DFT results

[LDA] InGa3TeSe3 (space group P3m1), Cl substituting for Se (site 2 of 3), 1 in 12 (remark: doubtful: the moment doesn't fit the electron count, so bands are partly filled on this k-mesh): theoretical widest gap near the Fermi level = 0.237 eV, theoretical gap between filled and empty levels = 0.000 eV
[HSE06] CdGaAsS (space group R3m), As-site vacancy (remark: further charges may be stable): transition level above valence band (+3/+1) = 0.55 eV, transition level below conduction band (+3/+1) = 0.84 eV, transition level above valence band (+1/0) = 1.07 eV, transition level below conduction band (+1/0) = 0.32 eV, transition level above valence band (0/-1) = 1.23 eV, transition level below conduction band (0/-1) = 0.16 eV
[r2SCAN + SOC] La2MgO4 (space group I4/mmm), electrons: Seebeck coefficient at 300 K (doping 1e+18 per cm³) = -422 μV/K, Seebeck coefficient at 300 K (doping 1e+19 per cm³) = -230 μV/K, Seebeck coefficient at 300 K (doping 1e+20 per cm³) = -78 μV/K
[r²SCAN] Ba2SrO3 (space group P-3m1), (10-11) surface, ending in half a plane of Ba over O and Ba and, on the other side, ending in half a plane of Ba over O and Sr: mean surface energy = 0.61 J/m², mean tensile surface stress averaged over directions = 1.0 N/m